Laboratory data

Experiment gives Cs2LiLaCl6 (elpasolite (cubic K2NaAlF6 type), Fm-3m, Z = 4, powder X-ray diffraction) a conventional cell volume of 1233 Å³.